Calculated properties

Li4CeSm3S8 (R-3m); r²SCAN; M$_{tot}$ (excl. Sm 4f): 1 μB per formula unit; μ$_{0M}$ excluding Sm 4f moments: 0.034 T